DFT results

We ran r²SCAN+U on RbAgFeF6 (space group P-421m, no. 113) and found that its bulk modulus K is 46 GPa.

We ran DFT (r2SCAN) on HfTiInAl (space group P4mm, no. 99) and found that its bulk modulus K is 109 GPa.

When BiScO3 (space group Pnma, no. 62) is calculated with DFT (r2SCAN), the bulk modulus K is 98 GPa.

We ran DFT (r2SCAN) on MnTiN2 (space group I41/amd, no. 141) and found that its bulk modulus K is 219 GPa.

We ran DFT (r2SCAN) on monoclinic TbO(OH) and found that its bulk modulus K is 118 GPa.

We ran DFT (r2SCAN) on InGaSiF6 (space group P3m1, no. 156) and found that its bulk modulus K is 18 GPa.

When P2-NaCoO2 (space group P63/mmc) is calculated with r²SCAN+rVV10, the bulk modulus K is 164 GPa.

We ran DFT (r2SCAN) on Zr3PdZn3 (space group Imm2, no. 44) and found that its bulk modulus K is 115 GPa.

When Sc3AuO (space group I4/mcm) is calculated with DFT (r2SCAN), the bulk modulus K is 121 GPa.

We ran DFT (r2SCAN) on LaRhPdSbAs (space group P4/nmm, no. 129) and found that its bulk modulus K is 121 GPa.

We ran DFT (PBEsol) on Mg2ScWS3O3 (space group P1, no. 1) and found that its bulk modulus K is 95 GPa.

When C12H10Ho2O16 (space group P-1, no. 2) is calculated with r²SCAN+rVV10, the bulk modulus K is 50 GPa.

We ran r²SCAN+rVV10 on Hg2SnGeAs4 (space group I-4, no. 82) and found that its bulk modulus K is 61 GPa.

We ran r²SCAN+rVV10 on BaSrGdNbO6 (space group P21, no. 4) and found that its bulk modulus K is 144 GPa.

When CoRh7 (space group Fm-3m, no. 225) is calculated with HISS (remark: not the ground state), the bulk modulus K is 265 GPa.

We ran DFT (r2SCAN) on Ti2Ir2Au (space group P4/mbm, no. 127) and found that its bulk modulus K is 209 GPa.

We ran DFT (r2SCAN) on RhIrGaAl (space group F-43m, no. 216) and found that its bulk modulus K is 233 GPa.

We ran DFT (r2SCAN) on Be4Te3Se (space group P-4m2) and found that its bulk modulus K is 63 GPa.

We ran DFT (r2SCAN) on La2Fe9Al (space group Cmmm, no. 65) and found that its bulk modulus K is 95 GPa.

When Mg14FeVO16 (space group P4/mmm, no. 123) is calculated with r²SCAN+U, the bulk modulus K is 169 GPa.

When Y3Pd2Si4 (space group C2/m, no. 12) is calculated with DFT (r2SCAN), the bulk modulus K is 108 GPa.

We ran DFT (r2SCAN) on Sc5RuZn4 (space group P4/mmm) and found that its bulk modulus K is 93 GPa.

We ran DFT (r2SCAN) on V7Ru (space group I4/mmm, no. 139) and found that its bulk modulus K is 216 GPa.

When Nb2Ni (space group Fmmm, no. 69) is calculated with DFT (PBEsol), the bulk modulus K is 198 GPa.

When YSc2Te (space group Cmcm, no. 63) is calculated with r²SCAN+rVV10, the bulk modulus K is 68 GPa.

We ran DFT (r2SCAN) on Mn4AuZnN2 (space group Amm2, no. 38) and found that its bulk modulus K is 115 GPa.

We ran r²SCAN+U on ZnVF6 (space group P-1, no. 2) and found that its bulk modulus K is 27 GPa.

We ran PET-OMat-S (machine-learned potential) on BaAu2Ga2 (space group I4/mmm, no. 139) and found that its bulk modulus K is 56 GPa.

We ran DFT (r2SCAN) on Y5S6 (space group C2/m, no. 12) and found that its bulk modulus K is 78 GPa.

We ran DFT (r2SCAN) on RhPd2Pt6 (space group C2/m, no. 12) and found that its bulk modulus K is 237 GPa.

When KPbLaBr6 (space group P-31c, no. 163) is calculated with r²SCAN+rVV10, the bulk modulus K is 16 GPa.

When HfP2S7 (space group Fddd) is calculated with r²SCAN+rVV10, the bulk modulus K is 20 GPa.